DFT results

## 0.6 µm of GaAs, doped to 1e15 cm⁻³
diode avalanche simulation with ionisation coefficients from HSE06-matched PBE bands and PBE phonons results
reverse bias at breakdown: 19.9 V